First-principles data

[PBE] BaLi₂SnSe₄ in I4̄2m, No. 121: cell volume = 446.0 Å³, number of atoms in the cell = 16
[TPSS] InAl₂BAs₄ in P3m1, No. 156: unit cell volume = 178.5 Å³, number of formula units Z = 1, volume per atom = 22.31 Å³
[PBEsol] BeHg₃Te₄ in I4̄2m, No. 121: unit cell volume (Z = 2) = 491.9 Å³
[PBEsol] TiRu₂NiAlSi in I4mm, No. 107: cell volume V = 306.2 Å³, number of atoms in the cell = 24
[r²SCAN+rVV10] Sc₂ClF₅ in Amm2, No. 38: unit cell volume (32 atoms) = 634.2 Å³
[PBEsol] Ga₃AlB₂N₆ in Cm, No. 8: volume of the unit cell (24 atoms) = 222.8 Å³, volume per atom = 9.283 Å³
[r²SCAN+rVV10] Rb2PtSe2 in Immm: conventional cell volume = 287.1 Å³, number of atoms in the cell = 10
[r²SCAN] monoclinic GdAl₃(BO₃)₄ in C2, No. 5: unit-cell volume = 1088 Å³, number of atoms in the cell = 120, volume per atom = 9.070 Å³
[PBEsol] Cr2NiCN in Cmc21: cell volume V = 171.0 Å³, number of atoms in the cell = 20
[SevenNet-l3i5+D3(BJ) (machine-learned potential)] BiSbO₄ in P2₁/c, No. 14: unit cell volume = 354.5 Å³, number of formula units Z = 4
[r²SCAN] YAuGe in P6₃mc, No. 186: unit cell volume (Z = 2) = 125.5 Å³, volume per atom = 20.92 Å³
[r²SCAN] NbTe₄ in P4/mcc, No. 124: unit-cell volume = 302.1 Å³, number of formula units Z = 2
[PBEsol] CsRuAs in P4/nmm, No. 129: volume of the conventional unit cell (Z = 2) = 159.7 Å³, volume per atom = 26.61 Å³
[PBEsol] PbSrTa2O6 in P4/mmm: unit cell volume = 130.8 Å³, number of atoms in the cell = 10
[PBEsol] CoPdSi₂ in P2₁, No. 4: cell volume = 97.43 Å³, number of atoms in the cell = 8, volume per atom = 12.18 Å³
[r²SCAN] Mg₃Rh₂P₂ in Pbcm, No. 57: unit cell volume (28 atoms) = 455.3 Å³